[PET-MAD-S 1.6 (machine-learned potential)] Cu3AlS4 (I-42m): bulk modulus = 86 GPa
[r2SCAN] La3IrAl3Ge2 (P-62m): bulk modulus = 82 GPa
[r2SCAN+rVV10] BiCuSe2 (Pnma): bulk modulus = 51 GPa
[PBEsol] K7CN2 (C2/m): bulk modulus = 5 GPa
[HSE06] HfZrRuZn (I4/mmm): bulk modulus = 152 GPa
[r2SCAN] VNiRuIr (Pmmm): bulk modulus = 297 GPa
[PBEsol] Ni3InAl2 (P4/mmm): bulk modulus = 158 GPa
[PET-OMat-S (machine-learned potential)] Cs3LaIn2S6 (Cm): bulk modulus = 37 GPa
[r2SCAN] Mn (Cmcm): bulk modulus = 71 GPa [experiment: Mn (α, I-43m): bulk modulus = 120 GPa]